First-principles data

Si-Al-Zr-O-N glass (cation ratio Si:Al:Zr = 76:17:7, N/(N+O) = 0.73) was studied in r²SCAN (remark: a learned potential made the glass), where its static dielectric constant equals 9.154.

amorphous Zr60Y40 oxide was studied in r²SCAN (remark: a learned potential made the glass), where its static dielectric constant equals 21.242.